DFT results

Formula  Symmetry  System  Functional  Lowest zone-center optical phonon frequency (negative if imaginary) [1/cm]
La3ZnIn2  P4/mmm, No. 123  +0.75% isotropic strain within the (001) plane  PET-MAD-S 1.6 (machine-learned potential)  46.00
platinum monoboride  Cmcm, No. 63  -  r2SCAN meta-GGA  -122.0
ZrAgAl  P-6m2, No. 187  ε_[0001] = +1.5%, uniaxial  r2SCAN meta-GGA  107.7
Nb2Ni4Al3Ge3  I4/mmm, No. 139  under 20 GPa pressure  MACE-MPA-0 (machine-learned potential)  104.4
W2Si3C5  P3m1, No. 156  -  HSE06 hybrid DFT  50.82
LaPtAsO  P4/nmm, No. 129  -  MACE-MPA-0 (machine-learned potential)  57.72
Ta3Nb2N5  P-6m2  -  SevenNet-0 (machine-learned potential)  70.47
TiRhAl2  P-6m2, No. 187  keeping the TiAgAl2 lattice  DFT (PBEsol)  109.3
MgCdHg3S5  R3m  -3% biaxial strain in the (10-10) plane  DFT (PBEsol)  17.01
indium orthotantalate  F-43m, No. 216  -  vdW-DF2  -63.56
CsRb2ReO4  I-4  -  HSE06 hybrid DFT  47.81
HfRhNiCu  Pmmm, No. 47  -1.6% isotropic strain within the (001) plane  HSE06 hybrid DFT  121.0